[PBEsol] orthorhombic GaLaO3 (Pnma, orthorhombic): unit cell volume (Z = 4) = 234.8 Å³
[rSCAN] MgO: unit cell volume = 73.36 Å³, number of formula units Z = 4
[r2SCAN] elpasolite AlLiK2H6: conventional cell volume = 470.1 Å³, number of formula units Z = 4, volume per atom = 11.75 Å³
[r2SCAN] InPt2YGd (P42/mnm, tetragonal): conventional cell volume = 444.2 Å³, number of atoms in the cell = 20